## C10H8O6Zn (C2/c)
r²SCAN+rVV10 results
energy separation ΔE to the next valence band: 0.00 eV

## SrTeSe2 (P1)
r²SCAN+rVV10 results
hole mass along an axis tilted 3° from [011]: 0.28 m_0
hole mass along an axis tilted 5° from [01−1]: 0.69 m_0
hole effective mass at 6° from the normal to the bc plane: 1.4 m_0

## Ba2V0.5As1.5O7 (P-1), statistically disordered mixed crystal
r²SCAN results
heat of formation: -2.47 eV/atom

## Sr3CaSn4O12 (Pm), temperature: 300 K
r²SCAN results
phonon thermal conductivity: 4.5 W m-1 K-1
lattice thermal conductivity κ_pure of isotopically pure material: 4.5 W m-1 K-1
κ_ph with boundary scattering for 100 nm grains: 3.2 W m-1 K-1
phononic thermal diffusivity: 1.8 mm²/s
ρc_v: 2.56 MJ/(m³ K)
heat-capacity-weighted anharmonic phonon linewidth as a percentage of frequency: 2.6

## Ni2HfSn (P63/mmc)
r²SCAN results
shear modulus: 76.9 GPa
Young modulus: 200 GPa
Poisson ratio (ν): 0.30
calculated density: 11 g cm⁻³
bulk modulus: 165 GPa
A_U: 0.03
measured: Ni2HfSn (AlCu2Mn type, Fm-3m): density = 11.35 g/cm³ (powder, X-ray density)

## ZrSiO4 (zirconium orthosilicate) (I41/amd), nearest-neighbor La_{Zr}–H_{i} pair
HSE06 results
metastable E(2+/+) - E_VBM: 0.18 eV
metastable E_CBM - E(2+/+): 6.27 eV
metastable E(+/0) - E_VBM: 0.09 eV
metastable E_CBM - E(+/0): 6.36 eV
metastable E(0/−) - E_VBM: 6.01 eV
metastable E_CBM - E(0/−): 0.45 eV

## HfFeGe (I4/mmm)
r²SCAN results
principal EFG component V_zz at the Hf site: -6.28 ×10²¹ V/m²
asymmetry parameter of the electric field gradient at Hf: 0.00
absolute value of the nuclear quadrupole coupling constant of hafnium: 512 MHz
frequency of the uppermost Hf NQR line: 110 MHz
principal EFG component V_zz at the Fe site: -1.86 ×10²¹ V/m²
asymmetry parameter of the electric field gradient at Fe: 0.26

## Tl2HgSnCl4 (C2/m)
r²SCAN+rVV10 shifted to the HSE06 gap results
computed offset of the absorption onset above the band gap: 0.49 eV
direct absorption onset at α = 10 μm⁻¹: 3.51 eV
direct absorption coefficient at 589 nm: 0.00 per μm
ideal solar cell efficiency for a 0.5 μm thick absorber with direct absorption only: 8.3 %